First-principles data

an independent-particle absorption spectrum (r2SCAN+rVV10, shifted to HSE06's gap) predicts that AgAlTe2 (space group I-42d) has a theoretical maximum solar cell efficiency for a film 100 nm thick of 9.3 %, an optical anisotropy Δn (589 nm) of 0.025, a n(589 nm) of 3.06 and a theoretical optical absorption edge minus bandgap of 0.18 eV.